First-principles data

## silicon dioxide [C2, no. 5]
r²SCAN results
unit-cell volume: 362.9 Å³
number of atoms in the cell: 24

## rock-salt SrO [Fm-3m]
r²SCAN results
unit-cell volume (Z = 4): 138.1 Å³
volume per atom: 17.27 Å³

## O3-sodium cobalt oxide [R-3m, no. 166]
PBEsol results
unit-cell volume (hexagonal axes): 111.3 Å³
number of formula units Z: 3

## Rb₂TcCl₂Br₄ [I4/mmm, no. 139]
LDA results
unit-cell volume (18 atoms): 474.7 Å³
volume per atom: 26.37 Å³

## Zr6PdSb [Pm-3]
rSCAN results
unit-cell volume (Z = 1): 168.9 Å³

## In₃Ga₂B₂P₇ [R3m, no. 160]
LDA results
unit-cell volume (hexagonal axes): 814.4 Å³
number of formula units Z: 3

## T′-La438
PBE results
unit-cell volume (30 atoms): 414.3 Å³

## MgCdSeS [P1, no. 1]
LDA results
unit-cell volume: 191.2 Å³
number of formula units Z: 2
volume per atom: 23.90 Å³